Crystal & Space group & Case & Functional & Remark & ΔE$_{f}$ [eV] \\
\hline
In6PAs3Sb2 & P-4m2 & neutral As-on-Sb antisite, 24-atom cell, from the pure elements & r²SCAN+D3(BJ)-ATM & - & -0.40 \\
Au1 P1 Sr1 & Pmmm & neutral P vacancy defect, 24-atom cell, μ$_{i}$ = μ$_{i}$(pure element) & PET-OMAD-S (machine-learned potential) & - & 1.65 \\
Sc2Cr4Si5 & Ibam & neutral Sc vacancy, Sc-rich & r2SCAN & - & 2.67 \\
Ta2W5Mo & Pbam & neutral W vacancy (site 2 of 3), 32-atom cell, from the pure elements & optB88-vdW & doubtful: it includes the strain energy of another functional's geometry & 4.44 \\
Nb2CSb & R-3m & neutral Sb vacancy, 28-atom cell, from the pure elements & LDA & doubtful: it includes the strain energy of another functional's geometry & 2.51 \\
Y4Ge7 & P21 & neutral Ge vacancy (site 4 of 4), 44-atom cell, Y-rich & HSE06 & doubtful: it includes the strain energy of another functional's geometry & -1.12 \\
Ir2 Mn1 Ta1 & P4/mmm & neutral Mn vacancy defect, Mn-rich conditions & r2SCAN & - & 1.96 \\
In3Ga5P7As & Pmm2 & neutral In-on-P antisite (site 1 of 7), 32-atom cell, from the pure elements & AM05 & doubtful: it includes the strain energy of another functional's geometry & 2.67 \\
ordered LaAgSi$_{0.5}$Sn$_{0.5}$ & P3m1 & neutral Si vacancy defect, 24-atom cell, μ$_{i}$ = μ$_{i}$(pure element) & PBEsol & doubtful: the cells may differ in a second way, such as a distortion that only some of them made, so their differences needn't come from the stated change & 2.33 \\
C1 S4 Se3 Y8 & R$\bar{3}$m & neutral native Y interstitial, 32-atom cell, μ$_{i}$ = μ$_{i}$(pure element) & PBEsol & - & 4.59 \\
KMnF2Cl2 & C2/m & neutral K vacancy, 24-atom cell, from the pure elements & r²SCAN+rVV10 & not the ground state; doubtful: it includes the strain energy of another functional's geometry & 5.47 \\
Bi8 Ca4 Ni3 & P$\bar{4}$m2 & neutral Ni vacancy defect (site 3 of 3), 30-atom cell, μ$_{i}$ = μ$_{i}$(pure element) & PBEsol & - & 0.50 \\
ZrSnPt3Se10 & P3m1 & neutral Se vacancy (site 5 of 10), 45-atom cell, from the pure elements & r²SCAN+D3(BJ)-ATM & - & 1.53 \\
Cd4SiSe6 & Cc & neutral Se vacancy, Se-rich & r²SCAN+rVV10 & - & 2.16 \\
YbRe3O12 & P63/m & neutral Re vacancy, Re-rich & r2SCAN & - & 6.98 \\
Li2 Mg1 O4 Ru1 & P2/m & neutral Mg antisite on the Li site (site 1 of 2), 32-atom cell, μ$_{i}$ = μ$_{i}$(pure element) & PBEsol & - & -1.07 \\
neodymium oxyselenide (Nd$_{2}$O$_{2}$Se) & P$\bar{3}$m1 & neutral O vacancy defect, O-rich conditions & r2SCAN & - & 6.42 \\
LiCaN & P42/mmc & neutral Ca vacancy, 24-atom cell, from the pure elements & PBEsol & - & 5.35 \\
Ni12 P7 Tm2 & P$\bar{6}$ & neutral P vacancy defect, Wyckoff position 1e (2/3, 1/3, 0), P-rich conditions & r2SCAN & - & 1.81 \\
ordered Ge$_{0.125}$Si$_{0.875}$ & P1 & neutral Ge antisite on the Si site (site 5 of 14), supercell size: 32 atoms, chemical potential limit: Si-rich & LDA & doubtful: it includes the strain energy of another functional's geometry & -0.06 \\
Ba1 F5 Sb1 & Pbcm & neutral F vacancy defect, Wyckoff position 4d at (0.12, 0.2, 0.25), in the F-rich limit & r2SCAN & - & 5.23 \\
H2 K1 O6 P2 V1 & Cmc2$_{1}$ & neutral P vacancy defect, under P-rich growth conditions, 4a site at x = 0, y = 0.5, z = 0.85 & r²SCAN+U & - & 3.98 \\
As3 Be4 Na1 & R$\bar{3}$m & neutral Be vacancy defect (4-fold site), 32-atom cell, μ$_{i}$ = μ$_{i}$(pure element) & PBEsol & doubtful & 0.01 \\
Ru2 Y5 & C2/c & neutral Ru vacancy defect, Ru-rich conditions & r2SCAN & - & 1.49 \\